First-principles data

| compound | symmetry | theory | remark | formation energy [eV/atom] |
|---|---|---|---|---|
| Pd3CoCa5LiN2 | Pmm2 | DFT (r2SCAN) | - | -0.67 |
| Bi3CuTb5 | P-62m | r2SCAN+rVV10 | - | -0.82 |
| Cu4AuRu | Pmmm | PET-OMat-S (machine-learned potential) | - | 0.14 |
| Al2La2SeS3 | Pm | vdW-DF-C09 | doubtful: it includes the strain energy of another functional's geometry | -1.60 |